With rev-vdW-DF2, we obtain for monoclinic TeSe2 (space group C2/m, monoclinic) (remark: doubtful: it relaxed to a cell whose proportions differ from the given one's by over 8%) a unit cell volume of 166.8 Å³ and a number of formula units Z of 2.
With PBEsol, we obtain for cubic SnO2 (space group Fd-3m, cubic) a unit cell volume of 716.9 Å³ and a number of formula units Z of 16.
Calculations on tetragonal TiAl2SrO6 (space group P4/mmm, tetragonal) with rigid-ion Morse (force field) yield a cell volume (10 atoms) of 103.5 Å³.
Calculations on monoclinic WNd2O6 (space group C2/c, monoclinic) with r²SCAN+U yield a unit cell volume (72 atoms) of 1008 Å³.
With PBEsol, we obtain for rhombohedral In2Ti3 (space group R-3m, rhombohedral) a cell volume V (hexagonal axes, Z = 3) of 274.2 Å³.
With r²SCAN+rVV10, we obtain for orthorhombic MoHf3As6 (space group Pmc2_1, orthorhombic) a unit cell volume (Z = 8) of 1465 Å³.
Calculations on tetragonal Tl2SiO3 (space group P4/n, tetragonal) with r2SCAN yield a cell volume (Z = 8) of 1027 Å³ and a volume per atom of 21.40 Å³.
With r²SCAN+rVV10, we obtain for trigonal SnTmRbCl6 (space group P312, trigonal) a volume of the conventional unit cell of 295.4 Å³ and a number of atoms in the cell of 9.
Calculations on orthorhombic FeWV4 (space group Cmmm, orthorhombic) with PET-OMat-S (machine-learned potential) yield a unit cell volume of 159.4 Å³ and a number of formula units Z of 2.
Calculations on 33R-SiC with PET-OMat-S (machine-learned potential) yield a cell volume V (hexagonal axes, 66 atoms) of 692.2 Å³.
With r²SCAN+U, we obtain for monoclinic Ni2O3 (space group C2/m, monoclinic) a conventional cell volume (Z = 4) of 191.2 Å³ and a volume per atom of 9.560 Å³.
With r2SCAN, we obtain for rhombohedral CdMo2C (space group R3m, rhombohedral) a unit cell volume (hexagonal axes, Z = 3) of 173.5 Å³ and a volume per atom of 14.46 Å³.
With HSE06, we obtain for tetragonal MgSO4 (space group I-4, tetragonal) a volume of the conventional unit cell (12 atoms) of 212.5 Å³.
With PET-MAD-S 1.6 (machine-learned potential), we obtain for tetragonal SiTa (space group I-4m2, tetragonal) a unit cell volume of 66.38 Å³, a number of atoms in the cell of 4 and a volume per atom of 16.59 Å³.
With MACE-MPA-0 (machine-learned potential), we obtain for trigonal MoHfCN (space group P3m1, trigonal) a volume of the unit cell of 92.66 Å³ and a number of atoms in the cell of 8.
Calculations on Be(N3)Cl (space group C2/m) with r²SCAN+rVV10 yield a unit cell volume of 311.0 Å³, a number of formula units Z of 4 and a volume per atom of 15.55 Å³.
With MACE-MPA-0 (machine-learned potential), we obtain for triclinic InScGeSiO7 (space group P1, triclinic) a volume of the unit cell of 139.4 Å³, a number of formula units Z of 1 and a volume per atom of 12.68 Å³.
Calculations on orthorhombic NiCoRuSi6 (space group Imm2, orthorhombic) with PBEsol yield a unit cell volume (Z = 2) of 240.5 Å³.
Calculations on CuGaAl2 (space group Cmcm) with HSE06 yield a conventional cell volume (16 atoms) of 255.1 Å³ and a volume per atom of 15.94 Å³.
With r2SCAN, we obtain for cubic MgTe (space group Fm-3m, cubic) a volume of the unit cell (Z = 4) of 210.6 Å³ and a volume per atom of 26.32 Å³.
Calculations on trigonal TaMoW2N4 (space group P3m1, trigonal) with PBEsol yield a unit-cell volume of 80.91 Å³, a number of atoms in the cell of 8 and a volume per atom of 10.11 Å³.
With r2SCAN, we obtain for triclinic Sn2TlCsTe6 (space group P1, triclinic) a cell volume of 415.7 Å³ and a number of atoms in the cell of 10.
Calculations on Hf6Te7Se5 (space group Pm) with r²SCAN+D3(BJ) yield a unit cell volume (Z = 1) of 519.4 Å³ and a volume per atom of 28.86 Å³.
With r2SCAN, we obtain for triclinic CuLu3O6 (space group P-1, triclinic) a conventional cell volume of 122.9 Å³ and a number of formula units Z of 1.